DFT results

[r2SCAN+rVV10] Ta₃N₅(110) [Cmcm]/InGaN₂(010) [Pmc2₁] [wurtzite (10-10)] interface: interfacial work of separation = 2.52 J/m², shortest interatomic distance across the interface = 2.12 Å, interface dipole = 0.76 eV
[r2SCAN+rVV10] Pnma ScAlO3(001) on Fm-3m PbS(110): interfacial work of separation = 0.699 J/m², shortest interatomic distance across the interface = 2.48 Å, interface dipole = 0.565 eV
[r2SCAN+rVV10] PbSe(110) [Fm3̄m]/Te(101̄0) [P3₁21] interface: interfacial work of separation = 0.40 J/m², shortest interatomic distance across the interface = 3.43 Å, interface dipole = 0.39 eV
[r2SCAN+rVV10] Fm-3m CdF2(111) on Fm-3m LiF(100): interfacial work of separation = 0.430 J/m², shortest interatomic distance across the interface = 1.93 Å, interface dipole = 0.388 eV
[r2SCAN+rVV10] TmN(100) [Fm3̄m]/Rb₂TeCl₆(100) [Fm3̄m] interface: interfacial work of separation = 0.23 J/m², shortest interatomic distance across the interface = 3.16 Å, interface dipole = 0.40 eV
[r2SCAN+rVV10] CaS(100) [Fm3̄m]/Ca₂Si(001) [Pnma] interface: interfacial work of separation = 0.778 J/m², shortest interatomic distance across the interface = 2.80 Å, interface dipole = -0.299 eV
[r2SCAN+rVV10] P-4m2 AlGaAs2(001) [zincblende (100)] on Fm-3m NiO(100): interfacial work of separation = 1.11 J/m², shortest interatomic distance across the interface = 1.95 Å, interface dipole = 0.893 eV
[r2SCAN+rVV10] Pnma BaI2(101) on C2/c Nb2O5(100): interfacial work of separation = 0.484 J/m², shortest interatomic distance across the interface = 2.64 Å, interface dipole = 0.00270 eV
[r2SCAN+rVV10] Sc₅Ge₃(101̄0) [P6₃/mcm]/Al(100) [Fm3̄m] interface: interfacial work of separation = 2.47 J/m², shortest interatomic distance across the interface = 2.56 Å, junction contact potential = -1.13 eV
[r2SCAN+rVV10] Hf-terminated orthorhombic perovskite-type SrHfO₃(010)/Co(0001) interface (remark: this method failed a lab check: a work of adhesion's change between two substrates): interfacial work of separation = 1.46 J/m², Wad (capped at 2γ_metal) = 1.46 J/m², Young–Dupré contact angle = 115 °
[r2SCAN+rVV10] Zn₂V₂O₇(110) [C2/m]/Al₅C₃N(0001) [P6₃/mmc] interface: interfacial work of separation = 1.23 J/m², shortest interatomic distance across the interface = 1.85 Å, interface dipole = 1.30 eV
[r2SCAN+rVV10] Fm-3m Cu(111) on P-6m2 WN(0001), fit 2: interfacial work of separation = 4.70 J/m², shortest interatomic distance across the interface = 2.47 Å, junction contact potential = -0.329 eV
[r2SCAN+rVV10] Fm-3m Cu(110) on P-3m1 SrZn2P2(0001) (remark: this method failed a lab check: work of separation): interfacial work of separation = 2.25 J/m²
[r2SCAN+rVV10] Ta₂C(011̄1) [P3̄m1]/Sn₂S₃(001) [Pnma] interface (remark: this method failed a lab check: work of separation): interfacial work of separation = 1.99 J/m²
[r2SCAN+rVV10] LaRu₂(111) [Fd3̄m]/Ru(0001) [P6₃/mmc] interface: interfacial work of separation = 3.13 J/m², shortest interatomic distance across the interface = 2.60 Å, junction contact potential = -2.33 eV
[r2SCAN+rVV10] F-43m ZnSe(100) on I41/a SrWO4(001): interfacial work of separation = 0.764 J/m², shortest interatomic distance across the interface = 2.18 Å, interface dipole = 1.01 eV
[r2SCAN+rVV10] NdS(100) [Fm3̄m]/YZn(100) [Pm3̄m] interface: interfacial work of separation = 1.40 J/m², shortest interatomic distance across the interface = 2.54 Å, junction contact potential = -1.81 eV
[r2SCAN+rVV10] CuAl(101̄) [C2/m]/Co(101̄0) [P6₃/mmc] interface: interfacial work of separation = 3.94 J/m², shortest interatomic distance across the interface = 2.33 Å, junction contact potential = -0.342 eV
[r2SCAN+rVV10] AlAs(100) [F4̄3m]/In₂S₃(001) [I4₁/amd] interface: interfacial work of separation = 1.77 J/m², shortest interatomic distance across the interface = 2.22 Å, interface dipole = -0.97 eV
[r2SCAN+rVV10] TiIr₃(100) [Pm3̄m]/GaN(112̄0) [P6₃mc] interface (remark: this method failed a lab check: work of separation): interfacial work of separation = 3.93 J/m²
[r2SCAN+rVV10] YSi₂(101̄0) [P6/mmm]/Sb₂Se₃(100) [Pnma] interface (remark: this method failed a lab check: work of separation): interfacial work of separation = 0.444 J/m²
[r2SCAN+rVV10] NaCl(100) [Fm3̄m]/TiO₂(100) [P4₂/mnm] interface: interfacial work of separation = 0.227 J/m², shortest interatomic distance across the interface = 2.39 Å, interface dipole = -0.999 eV
[r2SCAN+rVV10] CuInSe₂(110) [I4̄2d]/LiI(110) [Fm3̄m] interface: interfacial work of separation = 0.57 J/m², shortest interatomic distance across the interface = 2.62 Å, interface dipole = 0.51 eV
[r2SCAN+rVV10] TbAs(100) [Fm3̄m]/Ni₃Si(110) [Pm3̄m] interface, lattice match 2: interfacial work of separation = 2.70 J/m², shortest interatomic distance across the interface = 2.31 Å, junction contact potential = -0.528 eV
[r2SCAN+rVV10] Ti₂AlC(0001) [P6₃/mmc]/Pd₃Sn(111) [Pm3̄m] interface: interfacial work of separation = 4.19 J/m², shortest interatomic distance across the interface = 2.45 Å, junction contact potential = -0.01 eV
[r2SCAN+rVV10] NaCl(100) [Fm3̄m]/K₂Te(110) [Fm3̄m] interface: interfacial work of separation = 0.268 J/m², shortest interatomic distance across the interface = 3.13 Å, interface dipole = -0.123 eV
[r2SCAN+rVV10] C2/m Nb6C5(11-1) on Fm-3m TiN(100): interfacial work of separation = 1.91 J/m², shortest interatomic distance across the interface = 2.18 Å, junction contact potential = 0.768 eV
[r2SCAN+rVV10] Fm-3m Au(110) on P-4m2 InGaAs2(100) [zincblende (110)] (remark: this method failed a lab check: work of separation): interfacial work of separation = 1.51 J/m²
[r2SCAN+rVV10] RuAl(100) [Pm3̄m]/LaCuOS(001) [P4/nmm] interface (remark: this method failed a lab check: work of separation): interfacial work of separation = 2.89 J/m²
[r2SCAN+rVV10] LiF(100) [Fm3̄m]/Ba₂ZrO₄(001) [I4/mmm] interface: interfacial work of separation = 0.516 J/m², shortest interatomic distance across the interface = 1.92 Å, interface dipole = 0.643 eV
[r2SCAN+rVV10] Pm-3n V3Sb(111) on Fm-3m HgF2(111) (remark: this method failed a lab check: work of separation): interfacial work of separation = 4.26 J/m²
[r2SCAN+rVV10] NiB(110) [Cmcm]/HfO₂(111) [P2₁/c] interface (remark: this method failed a lab check: work of separation): interfacial work of separation = 1.35 J/m²